Simulation summary

| Formula | Symmetry | Theory | Remark | Result |
|---|---|---|---|---|
| Nb | - | DFT (PBEsol) | - | unit-cell volume (2 atoms) 34.99 Å³ |
| cubic PbSiO3 | Pm-3m | Hartree-Fock | - | conventional cell volume 50.89 Å³; number of formula units Z 1; volume per atom 10.18 Å³ |
| orthorhombic NbMnNi | Imma | r2SCAN meta-GGA | - | unit cell volume 164.0 Å³; number of atoms in the cell 12; volume per atom 13.67 Å³ |
| MnFe3Ga2 | C2/c | r2SCAN meta-GGA | - | unit cell volume 602.9 Å³; number of formula units Z 8 |
| cubic Pb | Fm-3m | DFT (PBE) | - | unit cell volume (4 atoms) 130.8 Å³; volume per atom 32.71 Å³ |
| rhombohedral FeNiSi2O6 | R-3 | MACE-MPA-0 (machine-learned potential) | - | cell volume V (hexagonal axes) 333.0 Å³; number of formula units Z 3 |
| Y3Pd3Si2Ge | P-62m | PET-OMat-S (machine-learned potential) | - | unit cell volume (Z = 1) 171.4 Å³ |
| monoclinic KTl3Cu4O4 | Cm | r2SCAN+U | - | cell volume (Z = 2) 456.0 Å³ |
| CsCl-type MgPd | Pm-3m | EAM (force field) | - | volume of the unit cell 35.90 Å³; number of atoms in the cell 2 |
| trigonal Cs2Li3In3O7 | P31m | r2SCAN meta-GGA | - | volume of the unit cell 211.2 Å³; number of atoms in the cell 15 |
| ZrCoP | F-43m | DFT (PBEsol) | - | unit-cell volume 179.3 Å³; number of atoms in the cell 12; volume per atom 14.95 Å³ |
| alpha-NiS | - | DFT (PBEsol) | - | conventional cell volume (Z = 2) 50.98 Å³ |
| rhombohedral In3NO3 | R-3m | PET-OMat-S+D3(BJ) (machine-learned potential) | - | volume of the conventional unit cell (hexagonal axes, Z = 6) 587.4 Å³; volume per atom 13.98 Å³ |
| hexagonal TaN | P-62m | TPSS | - | unit cell volume 69.00 Å³; number of formula units Z 3 |
| tetragonal Pb2SbTaO6 | P4/mmm | DFT (PBE) | - | unit-cell volume 147.2 Å³; number of formula units Z 1; volume per atom 14.72 Å³ |
| tetragonal Rh2PtSn | P4/mmm | r2SCAN+SOC | - | volume of the unit cell 61.81 Å³; number of atoms in the cell 4; volume per atom 15.45 Å³ |
| cubic Mg6TiO8 | Fm-3m | r2SCANh | - | unit cell volume (Z = 4) 594.0 Å³ |
| orthorhombic KLuMnS3 | Cmcm | r2SCAN meta-GGA | - | cell volume V (Z = 4) 583.4 Å³ |
| TiMoS4 | R3m | GFN1-xTB (tight binding) | doubtful: it relaxed to a cell whose proportions differ from the given one's by over 8% | volume of the unit cell (hexagonal axes) 314.2 Å³; number of atoms in the cell 18; volume per atom 17.46 Å³ |
| tetragonal Fe2Co2Au3 | I4mm | PET-OMat-S (machine-learned potential) | - | unit-cell volume 201.0 Å³; number of atoms in the cell 14 |
| cubic ZnTiPt2 | Fm-3m | MACE-MPA-0 (machine-learned potential) | - | unit cell volume 244.5 Å³; number of atoms in the cell 16 |
| tetragonal ZrSnO4 | I4_1md | DFT-LDA | - | conventional cell volume 289.6 Å³; number of atoms in the cell 24 |
| KLuTi2O6 | Pmc21 | r2SCAN+U | - | unit cell volume (20 atoms) 228.6 Å³; volume per atom 11.43 Å³ |
| alpha-CsCl | Pm-3m | r2SCAN+rVV10 | - | cell volume V (2 atoms) 68.16 Å³ |